{"compound": "SrYCu2O5", "space_group": "P4/mmm, No. 123", "method": "r2SCAN", "unit cell volume (Z = 1) [Å³]": 107.0}
{"compound": "Cs2CN2", "space_group": "C2/m, No. 12", "method": "r2SCAN", "unit cell volume (Z = 2) [Å³]": 242.7, "volume per atom [Å³]": 24.27}
{"compound": "Ti4SnSiC2", "space_group": "P-6m2", "method": "PBEsol", "unit cell volume (8 atoms) [Å³]": 108.5}
{"compound": "Li3CaRu2Ga6", "space_group": "R3m, No. 160", "method": "PET-OMat-S (machine-learned potential)", "unit-cell volume (hexagonal axes, 36 atoms) [Å³]": 622.8, "volume per atom [Å³]": 17.30}
{"compound": "Au3AgCu2", "space_group": "P4/mmm, No. 123", "method": "LDA", "volume of the unit cell (6 atoms) [Å³]": 88.02}
{"compound": "SnGeSi2O8", "space_group": "Cmmm", "method": "PBEsol", "cell volume V (24 atoms) [Å³]": 223.7, "volume per atom [Å³]": 9.320}
{"compound": "NiCu5Ge2", "space_group": "Pbam, No. 55", "method": "r2SCAN", "unit cell volume (16 atoms) [Å³]": 193.8}
{"compound": "NdFeO3", "space_group": "Pm-3m, No. 221", "method": "PET-OMat-S (machine-learned potential)", "remark": "not the ground state", "cell volume V (Z = 1) [Å³]": 60.37}
{"compound": "Pd3AgB", "space_group": "Amm2, No. 38", "method": "r2SCAN", "conventional cell volume [Å³]": 141.8, "number of formula units Z": 2}
{"compound": "TaReP2", "space_group": "P-6m2", "method": "r2SCAN", "unit cell volume [Å³]": 59.20, "number of atoms in the cell": 4, "volume per atom [Å³]": 14.80}
{"compound": "LuNi9Si4", "space_group": "I4/mcm, No. 140", "method": "PBE", "unit-cell volume (Z = 4) [Å³]": 682.6, "volume per atom [Å³]": 12.19}
{"compound": "Ti6GaSi", "space_group": "P-6m2, No. 187", "method": "PET-OMat-S (machine-learned potential)", "conventional cell volume [Å³]": 127.9, "number of atoms in the cell": 8}
{"compound": "Be3TiO5", "space_group": "P21, No. 4", "method": "r2SCAN", "unit cell volume (Z = 2) [Å³]": 146.5}
{"compound": "GaSb-I", "method": "r2SCAN+D3(BJ)-ATM+SOC", "conventional cell volume (Z = 4) [Å³]": 227.6}
{"compound": "BaMgSnWO6", "space_group": "R3m, No. 160", "method": "r2SCAN", "volume of the unit cell (hexagonal axes, Z = 3) [Å³]": 403.2}
{"compound": "KTeF5", "space_group": "P4/nmm", "method": "r2SCAN", "unit-cell volume [Å³]": 230.0, "number of atoms in the cell": 14, "volume per atom [Å³]": 16.43}